Computed values

Task: estimate the r²SCAN result for Sc4PdGa2Al in R-3m.
Answer: calculated VBM–CBM gap 0.00 eV

Task: estimate the HSE result for Re5 Si1 in Cmmm, no. 65 (at the lattice parameters of Re5Ga).
Answer: calculated VBM–CBM gap 0.00 eV